Computed values

Crystal	Space group	System	Method	Remark	Result
LaYIn	I4mm, no. 107	-	r²SCAN	-	CIE L* 79; CIE a* 0.00; color parameter b* 0.00; C* 0.00
ordered Mg₀.₄Cd₀.₆Te₀.₂S₀.₈	Cmc2₁, no. 36	light: lamp, lifetime: 1, gap: HSE06, bands: semilocal	HSE06, with r2SCAN's spin-orbit correction	-	calculated bandgap of the PV cell absorber 2.37 eV
Ra₄PoI₅	Immm, no. 71	-	r2SCAN+rVV10	-	volume-normalised absorption cross-section of a small spherical particle in water over 400–700 nm 1.3 μm²/μm³; volume-normalised absorption cross-section of a small spherical particle in water over 700–1350 nm 8.0 μm²/μm³
K₂CdGeTe₄	I4̄, no. 82	-	SevenNet-0+D3(BJ) (machine-learned potential)	doubtful: it relaxed to a cell whose proportions differ from the given one's by over 8%; without LO-TO splitting	highest phonon wavenumber at q = 0 (without LO–TO splitting) 204 cm⁻¹
a-Al₀.₈Mg₀.₂O₁.₂₁₉N₀.₁₂₁	-	-	r2SCAN+rVV10	a learned potential made the glass	material density 3.02 g/cm^3
RbNpS₃	Pm3̄m, no. 221	-	r2SCAN+rVV10	-	absolute local spin moment on Np including SOC 2.12 μ_B; absolute local spin moment on S including SOC 0.14 μ_B; net μ_spin (SOC) 1.86 μB per formula unit
AlCrS₃	Cmc2₁, no. 36	at 300 K	r2SCAN+rVV10	-	median mean free path (MFP) of heat-conducting phonons 130 nm; median group velocity vg of the heat carriers 3.4 km/s; τ_median of heat-conducting phonons 32 ps
HgMn(SeCN)4	I-4	-	r²SCAN	-	shear modulus G 3.6 GPa; E-modulus 9.5 GPa; transverse contraction ratio 0.32; D_calc 3.54 g/cm^3; bulk modulus under hydrostatic loading 6.8 GPa; universal anisotropic index 2.5
Na₂Cu₂Si₄O₁₁	P1̄, no. 2	(001)-oriented surface, terminated by O over Cu	r²SCAN	-	γ_surf 0.69 J/m2
Sr2CeO4	Pbam	holes	HSE06 + SOC	-	thermoelectric power at 600 K and a carrier density of 1e+18 cm⁻³ 766 μV K⁻¹; thermoelectric power at 600 K and a carrier density of 1e+19 cm⁻³ 568 μV K⁻¹; thermoelectric power at 600 K and a carrier density of 1e+20 cm⁻³ 371 μV K⁻¹; thermoelectric power at 600 K and a carrier density of 1e+21 cm⁻³ 184 μV K⁻¹
In₃BiTa₄O₁₆	P1, no. 1	-	r²SCAN	-	D_calc 8.498 g/cm^3; average nearest-neighbor distance ⟨dNN⟩ 1.967 Å; a-axis length 5.273 Å; unit-cell edge length b 7.564 Å; c-axis lattice parameter 7.643 Å; average distance from Bi to its 7 nearest neighbors 2.437 Å
BaGa2Ge2	P-3m1	-	r²SCAN	-	magnitude of the Ga quadrupole coupling constant 5.97 MHz; frequency of the uppermost Ga NQR line 2.98 MHz; zz component of the Ge electric-field-gradient tensor in its principal axis system -3.80 ×10²¹ V/m²; (Vxx − Vyy)/Vzz at the Ge site 0.00; magnitude of the Ge quadrupole coupling constant 18.0 MHz; frequency of the uppermost Ge NQR line 3.00 MHz
SrRhAl2	Cmcm	-	r²SCAN	-	cell volume per atom 22.1 A^3/atom
TlEuS₂	R3̄m, no. 166	-	r2SCAN+rVV10	-	S 3p PDOS per atom integrated over occupied states 4.6; centroid of the occupied S 3p PDOS (EF = 0) -1.89 eV
CsNa₂Cd₂Cl₇	I4/mmm, no. 139	-	r2SCAN+rVV10	-	average net Bader charge per Cs atom 0.89 e; average net Bader charge per Na atom 0.87 e; average net Bader charge per Cd atom 1.24 e; average net Bader charge per Cl atom -0.73 e
Rb3TaCl2F6	C2/m	-	r²SCAN	-	electron DOS mass mde 13 m0; conduction band effective density of states Nc at 300 K 1.2e+21 per cm³; spacing of the two lowest CBs 0.02 eV; mh* 7.5 m0; hole density-of-states effective mass 6.4 m0; effective valence band density of states (300 K) 4.1e+20 per cm³
MoIr	P4/mmm	-	vdW-DF3-opt1	-	enthalpy of formation -0.30 eV per atom
ordered Cd₀.₂Zn₀.₈Te	P3m1, no. 156	-	HSE06 + SOC	-	intrinsic Seebeck coefficient along the a axis at 900 K -448 μV K⁻¹
Cu₂Nb₃Se₆	Cmc2₁, no. 36	-	r²SCAN	-	enthalpy of formation -0.83 eV per atom
Pr2Cu2O5	Pbam	-	r²SCAN	-	electron DOS mass mde 2.5 m0; conduction band effective density of states Nc at 300 K 9.7e+19 per cm³; spacing of the two lowest conduction bands in the spin channel of the CBM 0.00 eV; mh* 2.5 m0; hole density-of-states effective mass 6.0 m0; effective valence band density of states (300 K) 3.7e+20 per cm³
Sr₂Zn₂As₃	C2/m, no. 12	-	r2SCAN+D3(BJ)	-	calculated width of the largest electronic gap close to EF 0.363 eV; calculated HOMO-LUMO gap 0.363 eV
ordered PbSe₀.₅S₀.₅	R3̄m, no. 166	-	r2SCAN+rVV10	-	D_calc 7.89 g/cm^3; E_compound − E_competing phases 5 meV atom⁻¹; crystal binding energy relative to isolated atoms 3.64 eV per atom
LaFe₄Si	Cmmm, no. 65	-	r²SCAN	-	worst-axis resistivity scaling figure of merit ρ0 × λ 38.1 ×10⁻¹⁶ Ω m²
MgGeF₄	C2, no. 5	at 300 K	r2SCAN+rVV10	-	phononic part of the thermal conductivity 1.7 W/m-K; lattice thermal conductivity κ_pure of isotopically pure material 1.7 W/m-K; lattice thermal conductivity of a polycrystal with 100 nm grains 1.5 W/m-K; lattice thermal diffusivity 0.67 mm²/s; volumetric specific heat at constant volume 2.54 MJ/(m³ K); heat-capacity-weighted anharmonic linewidth (% of frequency) 3.9